When TiZrIn [I4mm] is calculated with DFT (PBEsol), the unit cell volume (6 atoms) is 120.5 Å³. When AuSbTeSe [R3m] is calculated with DFT (PBEsol), the unit cell volume (hexagonal axes) is 291.7 Å³ and the number of formula units Z is 3. We ran DFT (r2SCAN) on Pb2Sn3Te5 [R3m] and found that its unit cell volume (hexagonal axes, 30 atoms) is 1012 Å³. We ran DFT (PBEsol) on Mg<sub>5</sub>Rh<sub>4</sub>Ga<sub>2</sub> [P-1] and found that its unit cell volume is 175.6 Å³ and its number of formula units Z is 1. We ran DFT (PBE) on RuNi<sub>2</sub>Si<sub>6</sub> [Immm] and found that its unit cell volume is 251.2 Å³ and its number of formula units Z is 2. We ran DFT-LDA on GaAlO<sub>3</sub> [R3] and found that its unit cell volume (hexagonal axes) is 279.3 Å³, its number of formula units Z is 6 and its volume per atom is 9.310 Å³. When ZnLaSn [I4/mmm] is calculated with DFT (PBEsol) (remark: doubtful: it relaxed to a cell whose proportions differ from the given one's by over 8%), the unit cell volume is 304.1 Å³ and the number of formula units Z is 4. When Pb2Sc2Se5 [P-3m1] is calculated with DFT-LDA, the unit cell volume is 223.5 Å³ and the number of atoms in the cell is 9. When RbCaBrI<sub>2</sub> [P2<sub>1</sub>/m] is calculated with DFT (PBEsol), the unit cell volume is 408.3 Å³, the number of atoms in the cell is 10 and the volume per atom is 40.83 Å³. When BiBr3 [C2/m] is calculated with r2SCAN+rVV10, the unit cell volume (16 atoms) is 564.4 Å³. When Pd4AgAl5 [P4/mmm] is calculated with r2SCAN+rVV10, the unit cell volume (Z = 1) is 144.5 Å³. When B<sub>7</sub>Se<sub>3</sub> [C2/m] is calculated with r2SCAN+rVV10, the unit cell volume (40 atoms) is 538.4 Å³. We ran non-SCC DFTB (tight binding) on SiO2 [P1] and found that its unit cell volume (12 atoms) is 194.5 Å³. We ran r2SCAN+rVV10 on Ag2Se [P212121] and found that its unit cell volume (Z = 4) is 235.6 Å³. We ran HSEsol on Nb<sub>2</sub>In [P2<sub>1</sub>/m] and found that its unit cell volume (6 atoms) is 110.7 Å³ and its volume per atom is 18.45 Å³. We ran PET-OMat-S (machine-learned potential) on FeCoNiPb [F-43m] and found that its unit cell volume (16 atoms) is 228.1 Å³ and its volume per atom is 14.26 Å³. We ran DFT (r2SCAN) on MgCd<sub>3</sub>SeTe<sub>3</sub> [P3m1] and found that its unit cell volume (8 atoms) is 266.0 Å³. We ran EAM (force field) on Co<sub>3</sub>Al [P-3m1] (remark: not the ground state) and found that its unit cell volume (Z = 1) is 48.64 Å³. When In<sub>4</sub>P<sub>3</sub>Sb [Amm2] is calculated with DFT (r2SCAN), the unit cell volume (16 atoms) is 447.6 Å³ and the volume per atom is 27.98 Å³. When CsRbAu<sub>2</sub>F<sub>8</sub> [Imm2] is calculated with r2SCAN+D3(BJ)-ATM, the unit cell volume is 424.5 Å³ and the number of formula units Z is 2. We ran DFT (r2SCAN) on ZrTa3NbN6 [P6322] and found that its unit cell volume is 249.7 Å³, its number of formula units Z is 2 and its volume per atom is 11.35 Å³. When AlGa<sub>2</sub>SbO<sub>7</sub> [Cm] is calculated with DFT (r2SCAN), the unit cell volume (22 atoms) is 261.2 Å³. When Ag<sub>2</sub>Ni<sub>2</sub>SbO<sub>6</sub> [C2/m] is calculated with r2SCAN+U, the unit cell volume is 294.6 Å³ and the number of formula units Z is 2. We ran DFT (r2SCAN) on Sn<sub>2</sub>Si<sub>5</sub>GeC<sub>2</sub> [Cm] and found that its unit cell volume is 357.9 Å³, its number of formula units Z is 2 and its volume per atom is 17.90 Å³. We ran r2SCAN+rVV10 on Sr3Ge2As4 [C2/c] and found that its unit cell volume is 992.2 Å³ and its number of formula units Z is 4. When V<sub>2</sub>RuSi<sub>2</sub> [P4/mbm] is calculated with DFT (r2SCAN), the unit cell volume (10 atoms) is 129.3 Å³ and the volume per atom is 12.93 Å³. We ran PBE+D3(BJ) on PtS2 [P-3m1] and found that its unit cell volume is 51.75 Å³, its number of formula units Z is 1 and its volume per atom is 17.25 Å³. When Pb3SSeTe [P3m1] is calculated with DFT (PBE), the unit cell volume (6 atoms) is 184.1 Å³. When HfMo<sub>2</sub>SiC<sub>4</sub> [P3m1] is calculated with SevenNet-l3i5 (machine-learned potential) (remark: doubtful: it relaxed to a cell whose proportions differ from the given one's by over 8%), the unit cell volume is 104.9 Å³ and the number of atoms in the cell is 8. When Mo4O11 [Pc] is calculated with r2SCAN+U, the unit cell volume (Z = 4) is 929.4 Å³. When TiRhPdGa [F-43m] is calculated with DFT (r2SCAN), the unit cell volume is 232.2 Å³ and the number of formula units Z is 4. When TaNb<sub>4</sub>Al [C2/m] is calculated with DFT (r2SCAN), the unit cell volume is 213.5 Å³ and the number of atoms in the cell is 12.